DFT results

Pd<sub>4</sub>Cu<sub>5</sub>Ge in P-1 by HSE06, intrinsic part, bands filled at 300 K => σ<sub>SH</sub> (HSE06) 141 ħ/e S/cm, HSE06 spin Hall conductivity with spin polarization parallel to the spin current 136 ħ/e S/cm